First-principles data

orthorhombic IrRuSnTi (No. 44) by DFT-r2SCAN => unit cell volume (8 atoms) 124.6 Å³
monoclinic Nb2Ta (No. 12) by MS1 => unit-cell volume 106.4 Å³, number of formula units Z 2
orthorhombic Ir2La2Mn (No. 71) by DFT-r2SCAN => unit cell volume (Z = 2) 222.5 Å³
monoclinic Bi3SbSe2Te4 (No. 6) by rVV10 => unit cell volume (10 atoms) 336.1 Å³
tetragonal BaCaZn (No. 123) by DFT-PBEsol => unit cell volume (Z = 2) 206.4 Å³
TlVSi2O6 (C2/c) by PBE+U => unit-cell volume 497.6 Å³, number of atoms in the cell 40, volume per atom 12.44 Å³
orthorhombic CsF7Sb2 (No. 42) by DFT-r2SCAN => cell volume V 794.0 Å³, number of formula units Z 4, volume per atom 19.85 Å³
monoclinic Ge2N2O (No. 9) by DFT-r2SCAN => conventional cell volume 261.8 Å³, number of atoms in the cell 20
RbTlAu2I4 (I222) by LC-ωPBE => unit cell volume 655.1 Å³, number of formula units Z 2
monoclinic O4WZn2 (No. 15) by PBE0 => volume of the conventional unit cell 381.1 Å³, number of formula units Z 4
tetragonal Ca15O32Rh (No. 139) by DFT-r2SCAN => unit-cell volume 1154 Å³, number of atoms in the cell 96, volume per atom 12.02 Å³
monoclinic Pb2S4SbTl (No. 8) by DFT-r2SCAN => volume of the unit cell (Z = 2) 439.2 Å³
monoclinic Ni2PdTe2 (No. 11) by DFT-r2SCAN => volume of the unit cell 189.3 Å³, number of atoms in the cell 10
tetragonal GeO2Sc2 (No. 139) by r²SCAN+rVV10 => cell volume V (10 atoms) 156.6 Å³
rhombohedral Cd5Hg2S6Te (No. 160) by PBE+D3 => cell volume V (hexagonal axes) 1133 Å³, number of atoms in the cell 42
tetragonal OS6Sn2Sr2Zn (No. 113) by HSEsol => unit-cell volume 580.6 Å³, number of formula units Z 2, volume per atom 24.19 Å³
TiWO5 (Pm) by DFT-r2SCAN => volume of the conventional unit cell 90.99 Å³, number of atoms in the cell 7
tetragonal Al2Cu2Hf2IrPt (No. 99) by PET-MAD-S 1.6 (machine-learned potential) => volume of the conventional unit cell 123.6 Å³, number of atoms in the cell 8, volume per atom 15.45 Å³
CrNb2CN2 (P-3m1) by DFT-PBEsol => cell volume V 60.08 Å³, number of atoms in the cell 6, volume per atom 10.01 Å³
Tb3FeGaS7 (P63) by DFT-PBE => unit cell volume (24 atoms) 495.4 Å³
MoSi2-type Ti2Pd (I4/mmm) by rev-vdW-DF2 => unit cell volume (Z = 2) 94.87 Å³
monoclinic AsSbSnZn (No. 9) by DFT-PBEsol => unit-cell volume 444.3 Å³, number of atoms in the cell 16
tetragonal AgBa2CoN (No. 123) by DFT-HSE06 => cell volume V 118.4 Å³, number of formula units Z 1
LaRu2B6 (Immm) by DFT-r2SCAN => volume of the conventional unit cell 185.8 Å³, number of atoms in the cell 18